Formula  Symmetry  Method  Width of hyperbolic range [eV]  Mean interband ε2 from 800 to 2500 nm
Ru2Rh9Pt  P4/mmm, tetragonal  DFT-r2SCAN  0.00  95
Ni3InAs  Pbcm, orthorhombic  DFT-r2SCAN  0.00  41
CuAl2  Pnma, orthorhombic  DFT-r2SCAN  0.00  51
La2AgGa7  P4mm, tetragonal  DFT-r2SCAN  0.00  50
Hf3CuAu2Zn3  P-62m  DFT-r2SCAN  0.15  32
Zr6RuZn  I4/mmm, tetragonal  DFT-r2SCAN  0.00  56
La2Ag2In  Cmmm, orthorhombic  DFT-r2SCAN  0.00  39
Sr2MgPd3Ge4  P-4m2, tetragonal  DFT-r2SCAN  0.00  30
BaPd3In5  Cmcm, orthorhombic  DFT-r2SCAN  0.00  46
CrNi6In  P4/mmm, tetragonal  DFT-r2SCAN  0.00  61
Y3Cu7Al2  R-3m  DFT-r2SCAN  0.00  40
Y6ZnSe3S2  C2/m, monoclinic  DFT-r2SCAN  0.00  20
Mg2Ga13  R-3m, rhombohedral  DFT-r2SCAN  0.00  73